Calculated properties

The (110) surface of Ti2MoSb in P4/mmm (12.0 Å film) was studied in optB88-vdW, where its density of states within about 0.2 eV of the Fermi level equals 0.872 states/eV per atom.

LaCdIn2Al4 in P4/mmm, no. 123 was studied in hybrid DFT (HSE06), where its density of states within about 0.2 eV of the Fermi level equals 0.297 states/eV per atom.

a (110)-oriented Cs2TcBr6 surface in Fm-3m, no. 225 (3.7 Å thin film) was studied in hybrid DFT (HSE06), where its density of states within about 0.2 eV of the Fermi level equals 0.630 states/eV per atom.

Ag2ZnCd in I-4m2 (on the lattice of Ag2ZnIn) was studied in DFT (r2SCAN), where its density of states within about 0.2 eV of the Fermi level equals 0.277 states/eV per atom, its mean Fermi velocity equals 13.48 10⁵ m/s, its Drude plasma energy (mean over directions) equals 9.020 eV, its Drude plasma energy (in the basal plane) equals 9.132 eV, its Drude plasma energy (along c) equals 8.791 eV and its resistivity times mean free path, ρλ (mean over directions) equals 8.734 10⁻¹⁶ Ω m².

Within DFT (r2SCAN), NiCu5 in P2/m, no. 10 is found to have a density of states within about 0.2 eV of the Fermi level of 0.412 states/eV per atom.

VIr3 in Pm-3m, no. 221 was studied in HISS, where its density of states within about 0.2 eV of the Fermi level equals 0.297 states/eV per atom and its mean Fermi velocity equals 7.494 10⁵ m/s.

Zr3ON in R-3, no. 148 was studied in DFT (r2SCAN), where its density of states within about 0.2 eV of the Fermi level equals 0.461 states/eV per atom.

ZrNiCuZn in F-43m (on the lattice of TiNiCuZn) was studied in r²SCAN+rVV10, where its density of states within about 0.2 eV of the Fermi level equals 0.699 states/eV per atom, its mean Fermi velocity equals 3.569 10⁵ m/s and its largest spin moment on one atom equals 0.000 μB.

a (001)-oriented Mg2Ni4C surface in I41/amd, no. 141 (11.2 Å thin film) was studied in BLYP, where its density of states within about 0.2 eV of the Fermi level equals 0.723 states/eV per atom.

a (100)-oriented MgTi2Pt2 surface in P4/mbm, no. 127 (11.3 Å thin film) was studied in r²SCAN+SOC, where its density of states within about 0.2 eV of the Fermi level equals 0.934 states/eV per atom.

Within r²SCAN-L, NbPt in R-3m is found to have a density of states within about 0.2 eV of the Fermi level of 0.797 states/eV per atom and an energy relative to the Pmma structure of 282.8 meV/atom.

Within MN15-L, LiO8 in Cm, no. 8 (strained +4.5% in shear between [010] and [100]) (remark: doubtful: the cells may differ in a second way, such as a distortion that only some of them made, so their differences needn't come from the stated change) is found to have a density of states within about 0.2 eV of the Fermi level of 0.268 states/eV per atom.